Compound & Symmetry & Functional & Result \\
\hline
Ca$_{5}$Co$_{2}$Sc$_{2}$O$_{12}$ & C2 & r2SCAN+U and HSE06 & elastic constant (C46) 5.6 GPa \\
SrAg$_{2}$TiS$_{4}$ & I222 & r²SCAN & elastic constant (C44) 13.3 GPa; elastic constant (C55) 10.1 GPa; elastic constant (C66) 15.8 GPa \\
Cs2NaCoH6 & P-3m1 & r²SCAN & elastic constant (C11) 28.5 GPa; elastic constant (C12) 10.4 GPa; elastic constant (C13) -2.0 GPa; elastic constant (C33) 48.4 GPa; elastic constant (C44) 3.9 GPa; elastic constant (C14) 0.3 GPa \\
santite (KB$_{5}$O$_{6}$(OH)$_{4}$·2H$_{2}$O) & - & r2SCAN+rVV10 & elastic constant (C11) 82.7 GPa; elastic constant (C12) 7.2 GPa; elastic constant (C13) 8.9 GPa; elastic constant (C22) 46.8 GPa; elastic constant (C23) 32.2 GPa; elastic constant (C33) 34.6 GPa \\
1:2 ordered perovskite barium magnesium niobium oxide & - & r²SCAN & elastic constant (C11) 267 GPa; elastic constant (C12) 83.7 GPa; elastic constant (C13) 74.3 GPa; elastic constant (C33) 280 GPa; elastic constant (C44) 79.6 GPa; elastic constant (C14) 12.7 GPa \\
MgCd$_{4}$S$_{5}$ & I$\bar{4}$ & r2SCAN+rVV10 and r2SCAN & elastic constant (C16) 8.0 GPa \\
AgSbAsO$_{6}$ & C2/c & r²SCAN & elastic constant (C46) -4.4 GPa \\
Sn$_{5}$W$_{8}$O$_{22}$ & P6$_{3}$/m & r2SCAN+U & elastic constant (C11) 123 GPa; elastic constant (C12) 46.1 GPa; elastic constant (C13) 34.4 GPa; elastic constant (C33) 196 GPa; elastic constant (C44) 33.1 GPa \\
YMg$_{4}$Cu & Cmmm & r²SCAN & elastic constant (C11) 78.9 GPa; elastic constant (C12) 25.1 GPa; elastic constant (C13) 43.5 GPa; elastic constant (C22) 75.9 GPa; elastic constant (C23) 48.0 GPa; elastic constant (C33) 57.5 GPa \\
Pt$_{2}$CuAu & C2/m & r²SCAN & elastic constant (C46) 5.2 GPa \\
Y$_{2}$PtGe$_{2}$ & C2/m & r²SCAN & elastic constant (C46) 6.9 GPa \\
CaMg$_{5}$Ga$_{2}$ & Immm & r²SCAN & elastic constant (C44) 7.0 GPa; elastic constant (C55) 36.2 GPa; elastic constant (C66) 39.7 GPa \\
C10H6CoN6NaO8 & P-1 & r2SCAN+rVV10 & elastic constant (C44) 22.8 GPa; elastic constant (C55) 19.3 GPa; elastic constant (C66) 14.3 GPa; elastic constant (C14) -1.5 GPa; elastic constant (C15) -6.7 GPa; elastic constant (C16) 5.9 GPa \\
U2Tc3Si5 & P4/mnc & r²SCAN & elastic constant (C11) 302 GPa; elastic constant (C12) 103 GPa; elastic constant (C13) 103 GPa; elastic constant (C33) 251 GPa; elastic constant (C44) 53.6 GPa; elastic constant (C66) 108 GPa \\
C8H22CeCl3O3 & P-1 & r2SCAN+rVV10 & elastic constant (C11) 24.3 GPa; elastic constant (C12) 11.4 GPa; elastic constant (C13) 4.3 GPa; elastic constant (C22) 30.9 GPa; elastic constant (C23) 4.8 GPa; elastic constant (C33) 16.2 GPa \\
C$_{16}$H$_{18}$Cu$_{3}$N$_{2}$O$_{18}$P$_{4}$ & P$\bar{1}$ & r2SCAN+rVV10 & elastic constant (C44) 26.2 GPa; elastic constant (C55) 24.6 GPa; elastic constant (C66) 25.8 GPa; elastic constant (C14) -1.1 GPa; elastic constant (C15) -6.9 GPa; elastic constant (C16) 6.5 GPa \\
SrYMnS$_{4}$ & P$\bar{1}$ & r²SCAN & elastic constant (C24) -8.2 GPa; elastic constant (C25) 8.4 GPa; elastic constant (C26) 1.9 GPa; elastic constant (C34) -5.8 GPa; elastic constant (C35) 4.3 GPa; elastic constant (C36) -2.6 GPa \\
Ga$_{3}$AsTe$_{3}$ & Cm & r2SCAN+rVV10 & elastic constant (C11) 94.3 GPa; elastic constant (C12) 12.9 GPa; elastic constant (C13) 22.2 GPa; elastic constant (C22) 94.7 GPa; elastic constant (C23) 25.3 GPa; elastic constant (C33) 78.5 GPa \\
olivine-type lithium tetraiodozincate & - & r2SCAN+rVV10 & elastic constant (C44) 9.3 GPa; elastic constant (C55) 8.6 GPa; elastic constant (C66) 9.7 GPa \\
CuGaSeS & Cc & r²SCAN & elastic constant (C11) 132 GPa; elastic constant (C12) 36.0 GPa; elastic constant (C13) 63.0 GPa; elastic constant (C22) 132 GPa; elastic constant (C23) 63.4 GPa; elastic constant (C33) 107 GPa \\
HfRh$_{6}$SiP$_{3}$ & P$\bar{6}$ & r²SCAN & elastic constant (C11) 343 GPa; elastic constant (C12) 142 GPa; elastic constant (C13) 158 GPa; elastic constant (C33) 236 GPa; elastic constant (C44) 0.8 GPa \\
Ca2Au3Al4Si2 & Cmmm & r²SCAN & elastic constant (C44) 45.1 GPa; elastic constant (C55) 43.5 GPa; elastic constant (C66) 57.0 GPa \\
wurtzite-stannite Cu$_{2}$HgGeS$_{4}$ & - & r²SCAN & elastic constant (C44) 24.5 GPa; elastic constant (C55) 25.7 GPa; elastic constant (C66) 26.4 GPa \\
LaMg$_{3}$In$_{2}$ & C2/m & r²SCAN & elastic constant (C46) 0.7 GPa \\